DFT results

With r²SCAN+U+rVV10, we obtain for Mg3Co9Si16O39(CN)F9 [P1] a conventional cell volume of 922.7 Å³, a number of formula units Z of 1 and a volume per atom of 11.83 Å³.
With SCAN, we obtain for Nd3Te4 [I-43d] a cell volume of 863.8 Å³ and a number of atoms in the cell of 28.